crystal; space group; functional; 4d-projected electron count per Rh site in the occupied bands; occupied Rh 4d band centre relative to EF [eV]; 3p-projected electron count per Al site in the occupied bands; occupied Al 3p band centre relative to EF [eV]
Mg3Rh2Al7; C2/c; r2SCAN; 8.7; -3.33; 2.4; -3.45